ordered Hf0.5Ti0.5O2 (space group I41md) by MACE-MPA-0 (machine-learned potential) => unit-cell volume (24 atoms) 280.3 Å³